DFT results

When La4Zn4InSn3 [Pm] is calculated with r²SCAN, the mean first-shell distance ⟨R⟩ for the Sn site is 3.201 Å.